DFT (r2SCAN) gives NiCu (space group P63/mmc) a pressure coefficient of the highest-frequency mode of 3.5 cm-1/GPa, a Gruneisen parameter of the highest phonon mode of 2.29, a smallest Gruneisen parameter of phonon modes at 50 cm-1 and above of 1.6 and a bulk modulus of 192 GPa.
r²SCAN with HSE06 band edges predicts that Mg vacancy in BaMg3TiN4 (space group Cm) (site 2a at 0.37 0 0.19) (remark: further charges may be stable) has a (2-/-) level relative to the valence band maximum of 1.23 eV and a (2-/-) level's depth below the conduction band minimum of 2.10 eV.
PET-OMat-S (machine-learned potential) gives NiZnAs (space group #216) a longitudinal wave velocity of the polycrystalline aggregate of 4.616 km/s, a transverse elastic wave velocity in the polycrystal of 2.127 km/s and a θ<sub>D</sub>^el of 287.5 K.
r²SCAN+rVV10 gives Fm-3m TiC(100) on P63/mmc Pt2B(0001) an ideal work of separation (W<sub>sep</sub>) of 2.90 J m-2, a d<sub>min</sub> (film–substrate) of 2.15 angstrom and a Φ(TiC) − Φ(Pt<sub>2</sub>B) of -0.845 eV.
DFT (r2SCAN) predicts that Hf<sub>2</sub>Zn (space group #140) has a real dielectric function ε<sub>1</sub>(633 nm) of -1.9 and an ε″(633 nm) of 22.
DFT (r2SCAN) predicts that Ga3Bi (space group P4mm) has a g(E<sub>F</sub>) of 0.40 per eV per atom.
DFT (r2SCAN) predicts that AuTaS<sub>2</sub> (space group #194) has an average partial charge on gold by Bader partitioning of 0.17 e, an average partial charge on tantalum by Bader partitioning of 1.64 e and an average partial charge on sulfur by Bader partitioning of -0.90 e.
r²SCAN+rVV10 gives AgBr<sub>2</sub> (space group #12) a C<sub>abs</sub>/V of a small sphere in water (400–700 nm) of 33 μm²/μm³ and a C<sub>abs</sub>/V of a small sphere in water (700–1350 nm) of 8.2 μm²/μm³.
r²SCAN+U shifted to the HSE06 gap gives MgCo<sub>2</sub>V<sub>2</sub>O<sub>8</sub> (space group #6) an optical absorption edge at 1 μm⁻¹ (direct transitions only) of 3.78 eV, a calculated optical absorption onset relative to E<sub>g</sub> of 0.17 eV, an optical absorption edge at 10 μm⁻¹ (direct transitions only) of 4.01 eV, a direct-transition absorption coefficient α(589 nm) of 0.00 per μm and a η<sub>max</sub> of an ideal 0.5 μm thick solar cell (direct transitions only) of 0.4 %.
DFT (PBEsol) predicts that a (1 0 0)-oriented Cs<sub>2</sub>AgCuBr<sub>6</sub> surface (space group #139) (7.4 Å film) has a calculated smallest direct gap of 0.752 eV.
hybrid DFT (HSE06) gives Zr<sub>2</sub>ON<sub>2</sub> (space group #1) a calculated E<sub>g</sub> (direct) of 2.96 eV and a calculated SOC-corrected band gap of 2.78 eV.
PBEsol on HSE06 bands + spin-orbit coupling predicts that free holes in 1T-SnSe<sub>2</sub> (space group #164) (remark: Along at least one direction, the mobility isn't converged) has an effective density of states (300 K) of 12 ×10¹⁹ per cm³, a modelled thermoelectric power at 1 × 10¹⁸ carriers/cm³ and 300 K of 590 uV/K, a modelled peak thermoelectric power factor at 300 K of 14 μW/(cm K²), an ε<sub>∞</sub> of 9.80, a static dielectric constant of 17.8 and a highest phonon energy ħω_max of 31 meV.